Computed values

Crystal & Symmetry & System & Theory & Remark & Result \\
\hline
Sc2NiCu & Fm-3m & spin-orbit: if heavy & phonons alone in r2SCAN, at 300 K & - & phonon-limited resistivity at 300 K in r2SCAN, with any correction for spin-orbit coupling 16.40 μΩ cm; mean free path of electrons at 300 K in r2SCAN, with any correction for spin-orbit coupling 5.2 nm \\
GaHfCl5 & C2/c & - & r2SCAN+rVV10 & - & field gradient Vzz (Ga) 1.91 ×10²¹ V/m²; field gradient's asymmetry (Ga) 0.18; quadrupole coupling size (Ga) 7.89 MHz; highest NQR line (Ga) 3.97 MHz; field gradient Vzz (Hf) 29.9 ×10²¹ V/m²; field gradient's asymmetry (Hf) 0.46 \\
hafnium oxysulfide & P213 & p-type carriers & HSE06 + spin-orbit coupling & - & highest power factor over relaxation time (300 K) 6.6 ×10¹⁰ W/(m K² s); highest power factor over relaxation time (600 K) 20 ×10¹⁰ W/(m K² s); highest power factor over relaxation time (900 K) 36 ×10¹⁰ W/(m K² s) \\
Pb4Y3BiO14 & R-3m & - & r2SCAN & - & volume 14.0 Å³ per atom \\
FePd4Ag & Pmmm & - & r2SCAN & - & field gradient Vzz (Fe) -1.06 ×10²¹ V/m²; field gradient's asymmetry (Fe) 0.35; field gradient Vzz (Ag) 0.81 ×10²¹ V/m²; field gradient's asymmetry (Ag) 0.42 \\
Ag3BiSe4 & I-42m & - & PET-OMat-S (machine-learned potential) & - & bulk modulus 44 GPa \\
IrO2(100)/hexagonal MoTe2(0001) interface & - & - & r2SCAN+rVV10 & this method failed a lab check: work of separation & work of separation 0.605 J/m² \\
monoclinic KO3Cl & P21/m & - & PBEsol & - & shear modulus (Hill average) 8.65 GPa; Young's modulus (Hill average) 22.11 GPa; Poisson's ratio (Hill average) 0.278; longitudinal speed of sound in a polycrystal 3.454 km/s; transverse speed of sound in a polycrystal 1.915 km/s \\
delta-GeS2 & I41/acd & As on Ge's site & r2SCAN+rVV10 with HSE06 band edges & - & emission width at 300 K (hole capture at charge 0) 0.45 eV \\
NaBa3Y3Si6O20 & Ama2 & - & r2SCAN & - & volume 14.6 Å³ per atom \\
Cs5SbS4F2 & Amm2 & - & r2SCAN+rVV10 & - & mean Bader charge (Cs) 0.85 e; mean Bader charge (Sb) 1.68 e; mean Bader charge (S) -1.03 e; mean Bader charge (F) -0.89 e \\
InVF3 & Pm-3m & - & r2SCAN+U & - & volume 14.7 Å³ per atom \\